{"formula": "monoclinic AlTiNbO6", "sg": "Pc, #7", "xc": "a learned potential, harmonic, on a structure that the potential relaxed and DFT didn't", "upper edge divided by lower edge of the lowest-frequency gap in the phonon spectrum computed with a machine-learning force field (1 without a gap)": 1.02, "zero-point energy from a machine-learned potential [meV atom⁻¹]": 78.4, "S_vib (298 K, MLIP) [J/(mol K)]": 134.1}